Simulation summary

Hf2CoMg in F-43m, cubic by DFT-LDA => cell volume V 266.4 Å³, number of atoms in the cell 16
Sr2Pd2FeRuGe4 in C222, orthorhombic by vdW-DF2 (remark: doubtful) => cell volume V 430.4 Å³, number of atoms in the cell 20, volume per atom 21.52 Å³
Sc3InN4 in R-3m, rhombohedral by DFT (PBEsol) => cell volume V (hexagonal axes) 276.9 Å³, number of formula units Z 3
Ra6IrPt in R3 by r2SCAN meta-GGA => cell volume V (hexagonal axes) 1326 Å³, number of atoms in the cell 24, volume per atom 55.24 Å³
Cs2PbSe2 in Ibam, orthorhombic by r2SCAN meta-GGA => cell volume V (Z = 4) 876.6 Å³
h-TiAl2 by EAM (force field) => cell volume V (Z = 4) 199.3 Å³
Cu3Au-type ScPt3 by r2SCAN meta-GGA => cell volume V (4 atoms) 62.92 Å³
NaCuCdTe2 in P-4m2 by PET-OMat-S (machine-learned potential) => cell volume V (5 atoms) 145.5 Å³
CoAgZn2 in P4/mmm, tetragonal by r2SCAN meta-GGA => cell volume V (Z = 1) 54.92 Å³, volume per atom 13.73 Å³
Zr6CSb in R-3, rhombohedral by HSE06 hybrid DFT => cell volume V (hexagonal axes, Z = 3) 500.5 Å³
B6P (boron subphosphide) in R-3m, rhombohedral by r2SCAN meta-GGA => cell volume V (hexagonal axes, 42 atoms) 366.0 Å³, volume per atom 8.715 Å³
RbBrF4 (rubidium tetrafluorobromate) in I4/mcm, tetragonal by r2SCAN meta-GGA => cell volume V (Z = 4) 469.9 Å³